Computed values

the study of adsorption in HSE06 (starting from r2SCAN+rVV10's structures) gives a (221)-oriented surface of Mg4HfTi3N8 [C2/m, No. 12] an E_ads of CO (HSE06) of -0.70 eV.
the study of adsorption in HSE06 (starting from r2SCAN's structures) predicts that the (10-2) surface of Sm2OS2 [P21/c] has an E_ads of CO (HSE06) of -0.37 eV.